When cubic SrAu4Sb (#216) is calculated with r2SCAN, the total DOS at the Fermi energy calculated with SOC is 0.38 per eV per atom.
We ran r2SCAN on monoclinic Mn2Pd2Au5 (#9) and found that its total DOS at the Fermi energy calculated with SOC is 0.26 per eV per atom.
We ran r2SCAN on hexagonal Hf6NbSn2 (#189) and found that its total DOS at the Fermi energy calculated with SOC is 0.52 per eV per atom.
When tetragonal Sr2Ir4ZnSb3 (#115) is calculated with r2SCAN, the total DOS at the Fermi energy calculated with SOC is 0.53 per eV per atom.
When Ta3V3Ir2 (R32) is calculated with r2SCAN, the total DOS at the Fermi energy calculated with SOC is 0.43 per eV per atom and the cohesive energy per atom with spin-orbit coupling (SOC) is 6.70 eV atom⁻¹.
When monoclinic Ba4AgAuI2 (#10) is calculated with r2SCAN+rVV10, the total DOS at the Fermi energy calculated with SOC is 0.22 per eV per atom.
We ran r2SCAN on LaRuIrP2 (I-4m2) and found that its total DOS at the Fermi energy calculated with SOC is 0.34 per eV per atom and its cohesive energy per atom with spin-orbit coupling (SOC) is 5.74 eV atom⁻¹.
We ran r2SCAN+rVV10 on trigonal Mg2Al2Po5 (#164) and found that its total DOS at the Fermi energy calculated with SOC is 0.005 per eV per atom.
When tetragonal Ca2Ir3CuGe4 (#115) is calculated with r2SCAN, the total DOS at the Fermi energy calculated with SOC is 0.51 per eV per atom.
We ran r2SCAN on tetragonal ZrTaSi2As2 (#99) and found that its total DOS at the Fermi energy calculated with SOC is 0.25 per eV per atom.
When La2MgNi3Sn4 (P-4m2) is calculated with r2SCAN, the total DOS at the Fermi energy calculated with SOC is 0.47 per eV per atom.
We ran r2SCAN on rhombohedral Zr2Co3Pt (#166) and found that its total DOS at the Fermi energy calculated with SOC is 0.74 per eV per atom and its cohesive energy per atom with spin-orbit coupling (SOC) is 5.50 eV atom⁻¹.
We ran r2SCAN on hexagonal perovskite Ba3NiIr2O9 and found that its total DOS at the Fermi energy calculated with SOC is 0.29 per eV per atom.
When monoclinic RbHgI6 (#12) is calculated with r2SCAN+rVV10, the total DOS at the Fermi energy calculated with SOC is 0.11 per eV per atom.
We ran r2SCAN+rVV10 on HfNbS4 (P2/m) and found that its total DOS at the Fermi energy calculated with SOC is 0.38 per eV per atom and its cohesive energy per atom with spin-orbit coupling (SOC) is 5.65 eV atom⁻¹.
When orthorhombic Ca8Rh2Au3 (#65) is calculated with r2SCAN, the total DOS at the Fermi energy calculated with SOC is 0.36 per eV per atom.
We ran r2SCAN on TaW4Ir5 (P4/mmm) and found that its total DOS at the Fermi energy calculated with SOC is 0.48 per eV per atom and its cohesive energy per atom with spin-orbit coupling (SOC) is 7.34 eV atom⁻¹.
When hexagonal Sr2Ag3Sn6 (#189) is calculated with r2SCAN, the total DOS at the Fermi energy calculated with SOC is 0.36 per eV per atom.
We ran r2SCAN on monoclinic Ru4Rh3Pt2 (#12) and found that its total DOS at the Fermi energy calculated with SOC is 0.93 per eV per atom and its cohesive energy per atom with spin-orbit coupling (SOC) is 5.61 eV atom⁻¹.
When tetragonal ZrTaSb (#139) is calculated with r2SCAN, the total DOS at the Fermi energy calculated with SOC is 0.44 per eV per atom.
We ran r2SCAN on cubic Hf3Cu (#223) and found that its total DOS at the Fermi energy calculated with SOC is 1.03 per eV per atom and its cohesive energy per atom with spin-orbit coupling (SOC) is 5.41 eV atom⁻¹.
We ran r2SCAN+rVV10 on rhombohedral Sn3S4 (#166) and found that its total DOS at the Fermi energy calculated with SOC is 0.28 per eV per atom.
When monoclinic VRhPt (#12) is calculated with r2SCAN, the total DOS at the Fermi energy calculated with SOC is 0.57 per eV per atom and the cohesive energy per atom with spin-orbit coupling (SOC) is 5.52 eV atom⁻¹.
When orthorhombic ScHf2Sn (#63) is calculated with r2SCAN, the total DOS at the Fermi energy calculated with SOC is 0.55 per eV per atom.
We ran r2SCAN on orthorhombic VW4Mo4 (#69) and found that its total DOS at the Fermi energy calculated with SOC is 0.39 per eV per atom.
When monoclinic Y4AsTe2Se (#10) is calculated with r2SCAN+rVV10, the total DOS at the Fermi energy calculated with SOC is 0.37 per eV per atom.
When orthorhombic Hf2Rh5Ir (#55) is calculated with r2SCAN, the total DOS at the Fermi energy calculated with SOC is 0.79 per eV per atom and the cohesive energy per atom with spin-orbit coupling (SOC) is 6.38 eV atom⁻¹.
When hexagonal FeAu5 (#189) is calculated with r2SCAN, the total DOS at the Fermi energy calculated with SOC is 0.38 per eV per atom.
When cubic ScHfPdCu (#216) is calculated with r2SCAN, the total DOS at the Fermi energy calculated with SOC is 0.67 per eV per atom.
We ran r2SCAN on UPdAs2 (P4/nmm) and found that its total DOS at the Fermi energy calculated with SOC is 0.52 per eV per atom.
We ran r2SCAN on tetragonal ZrRhPtIn (#119) and found that its total DOS at the Fermi energy calculated with SOC is 0.17 per eV per atom.
We ran r2SCAN on rhombohedral Zr3Fe8Ir (#160) and found that its total DOS at the Fermi energy calculated with SOC is 0.71 per eV per atom and its cohesive energy per atom with spin-orbit coupling (SOC) is 5.22 eV atom⁻¹.